[r2SCAN+rVV10] CsBa2SnS4Cl in I4/mcm, at 300 K: frequency below which heat is carried in 100 nm grains (50%) = 41 cm-1, frequency below which heat is carried in 100 nm grains (90%) = 113 cm-1
[r2SCAN with spin–orbit coupling] BaHfN2 in P4/nmm: undoped conductivity over relaxation time (900 K) = 0.00063 ×10¹⁸ per Ω m s
[r2SCAN shifted to the HSE06 gap] Sr3GaRhO6 in R-3c: refractive index at 589 nm (across c) = 2.06, refractive index at 589 nm (along c) = 2.22
[PBEsol+DMFT at 600 K with a fixed double counting] NbCrC in P4/nmm, double counting: fixed, bands: pbesol, kelvin: 600: magnetic ions' share of the states at the poorer edge of the gap by DMFT, taken as 0 if there is no gap or a wide band sets it = 0.00 %